Computed values

DFT-r2SCAN run on ScTiGe (space group #139) finished: total magnetic moment per formula unit = 1.6 μB
SCAN run on LiMnPO4 (space group R-3) (remark: not the ground state) finished: total magnetic moment per formula unit = 5.00 μB
r2SCAN+D3(BJ)-ATM run on VZrS3Se (space group #8) (remark: another spin order may be lower) finished: total magnetic moment per formula unit = 1.00 μB
LAK run on NbCrP (space group #62) finished: total magnetic moment per formula unit = 1.95 μB
DFT-r2SCAN run on Na3InS3 (space group #15) finished: total magnetic moment per formula unit = 0.00 μB
HSE06+D3 run on (AsSF3)(NSF3)15 (space group #8) finished: total magnetic moment per formula unit = 0.00 μB
DFT-r2SCAN run on Ti2BiN (space group #63) finished: total magnetic moment per formula unit = 0.00 μB
r2SCAN+rVV10 run on GeSi2Se6 (space group Ibam) finished: total magnetic moment per formula unit = 0.00 μB
r2SCAN+rVV10 run on KUAu2Sb2 (space group #164) finished: total magnetic moment per formula unit = 0.00 μB
r2SCAN+D4 run on YScSe3 (space group #63) finished: total magnetic moment per formula unit = 0.00 μB
BEEF-vdW run on ZnIrF6 (space group R-3) finished: total magnetic moment per formula unit = 1.00 μB
DFT-PBEsol run on HfVCSi (space group R3m) finished: total magnetic moment per formula unit = 0.39 μB
DFT-r2SCAN run on CePtSi2 (space group #63) finished: total magnetic moment per formula unit = 0.00 μB
DFT-r2SCAN run on In3Sn (space group #12) finished: total magnetic moment per formula unit = 0.00 μB
DFT-r2SCAN run on Mg2PtO4 (space group #1) finished: total magnetic moment per formula unit = 0.00 μB
DFT-PBEsol run on MnB4 (space group #14) finished: total magnetic moment per formula unit = 0.00 μB
DFT-r2SCAN run on Ni2Rh4Cu3 (space group #12) finished: total magnetic moment per formula unit = 5.48 μB
PBEsol+SOC run on NaLiScMnSe4 (space group P2/m) (remark: another spin order may be lower) finished: total magnetic moment per formula unit = 4.00 μB
DFT-PBE run on HgCrF6 (space group #148) finished: total magnetic moment per formula unit = 0.00 μB
DFT-r2SCAN run on Pb15Zr16MoO48 (space group #1) (remark: the magnetic order is undecided) finished: total magnetic moment per formula unit = 4.0 μB
r2SCAN+rVV10 run on Bi2MoO6 (space group #29) finished: total magnetic moment per formula unit = 0.00 μB
DFT-r2SCAN run on Fe3CoNi8 (space group #47) (remark: another spin order may be lower) finished: total magnetic moment per formula unit = 16.70 μB
r2SCAN+rVV10 run on Zn3CoTe5 (space group #143) finished: total magnetic moment per formula unit = 0.00 μB
HSE12s run on EuLaZnIn (space group #44) (remark: another spin order may be lower) finished: total magnetic moment per formula unit = 7.20 μB